Rb3TlW2S8 (P-3m1) / r2SCAN+rVV10 / electron mass (in the ab plane): 1.1 m_e / electron mass (along c): 1.4 m_e
EuAu3(CN)6·3H2O (P63/mcm), (10-11) surface, ending in N (out of N2O) over H (out of EuCHO), C (out of CH), H, half a plane of N, O (out of NO), half a plane of C, N, C, 2.5 Au (out of 3 Au), C, N, half a plane of C, N (out of NO), half a plane of N, H, CH, EuCO (out of EuCHO) and H / r2SCAN+rVV10 / work function: 7.05 eV
Ga2AlP2Sb (Cm) / HSE / shortest distance between two atoms: 2.369 Å
Rb2Se2 (P-62m) / r2SCAN+rVV10 shifted to the HSE06 gap / theoretical onset above band gap: 2.04 eV / onset of direct absorption at 10 per μm: 4.58 eV / direct absorption at 589 nm: 0.00 per μm / efficiency of an ideal solar cell 0.5 μm thick by direct absorption: 6.6 %